We ran r²SCAN+rVV10 on C16H24CoN2O14S2 [P-1] and found that its net spin moment is 0.05 Bohr magnetons per atom.

We ran r2SCAN on Li3CuAl2O6 [C2/m] and found that its net spin moment is 0.00 Bohr magnetons per atom.

We ran PBEsol on Ni3Cu [R-3m] and found that its net spin moment is 0.38 Bohr magnetons per atom.

When CsGdHgTe3 [Cmcm] is calculated with r²SCAN+rVV10, the net spin moment is 0.00 Bohr magnetons per atom.

We ran r²SCAN+D3(BJ) on Cs4IrS4 [C2/m] (+3% uniaxial strain along [100], other dimensions held) (remark: not the ground state) and found that its net spin moment is 0.33 Bohr magnetons per atom.

When Ta2RhAuCo2Cd2 [P-4m2] (+1% biaxial strain in the (110) plane) is calculated with BEEF-vdW, the net spin moment is 0.14 Bohr magnetons per atom.

We ran r2SCAN on EuPdGe3 [I4mm] and found that its net spin moment is 1.36 Bohr magnetons per atom.

We ran r2SCAN on Y6FeSn2 [P-62m] and found that its net spin moment is 0.12 Bohr magnetons per atom.

We ran r2SCAN on Tc5CoGe2 [Amm2] and found that its net spin moment is 0.00 Bohr magnetons per atom.

We ran r²SCAN+rVV10 on LaRhS3 [Pnma] and found that its net spin moment is 0.00 Bohr magnetons per atom.

We ran AM05 on NiZrF6 [Fm-3m] (+1.5% biaxial strain in the (001) plane, other dimensions held) and found that its net spin moment is 0.25 Bohr magnetons per atom.

We ran r²SCAN+rVV10 on IrO2 [P42/mnm] and found that its net spin moment is 0.00 Bohr magnetons per atom.

We ran r2SCAN on BaBi2O5 [Cmcm] and found that its net spin moment is 0.00 Bohr magnetons per atom.

When Bi5CoFe4O15 [P1] is calculated with r²SCAN+U, the net spin moment is 0.04 Bohr magnetons per atom.

When TaMnFe2Co4As4 [Pm] is calculated with r²SCAN+rVV10, the net spin moment is 0.99 Bohr magnetons per atom.

We ran WC on MnNiGe4 [P4/mmm] and found that its net spin moment is 0.51 Bohr magnetons per atom.

When FeCoPt2 [P4/mmm] is calculated with r2SCAN, the net spin moment is 1.49 Bohr magnetons per atom.

We ran r2SCAN on Ti6VIn [R-3m] and found that its net spin moment is 0.58 Bohr magnetons per atom.

When NaHg8 [I4/mmm] is calculated with r2SCAN, the net spin moment is 0.00 Bohr magnetons per atom.

When TlCoFe2Br8 [P1] is calculated with r²SCAN+U+rVV10, the net spin moment is 0.50 Bohr magnetons per atom.

We ran r²SCAN+rVV10 on Hf5Sn2 [Cmcm] and found that its net spin moment is 0.00 Bohr magnetons per atom.

We ran HSE12s on Mn3GaN [P4/mmm] (remark: not the ground state) and found that its net spin moment is 0.00 Bohr magnetons per atom.

When Ba5V4NiO15 [Cmmm] is calculated with r2SCAN, the net spin moment is 0.16 Bohr magnetons per atom.

We ran r²SCAN+rVV10 on CsGdS2 [P6_3/mmc] and found that its net spin moment is 0.00 Bohr magnetons per atom.